Simulation summary

According to r2SCAN, As$_2$FeSc$_6$ in P$\bar{6}$2m, No. 189 has a dip position in the reflection spectrum of 460 nm and a reflectivity at the dip wavelength of 34 %.
At the r2SCAN level, HfIr$_6$Ta in P4/mmm, No. 123 shows a hafnium 5d density of states at the Fermi energy per eV per hafnium atom of 0.14, a tantalum 5d density of states at the Fermi energy per eV per tantalum atom of 0.18 and an iridium 5d density of states at the Fermi energy per eV per iridium atom of 0.46.